Be2Cd3SSe4 (space group Imm2) / PET-OMat-S (machine-learned potential) / volume of the conventional unit cell: 470.5 Å³ / number of atoms in the cell: 20 / volume per atom: 23.52 Å³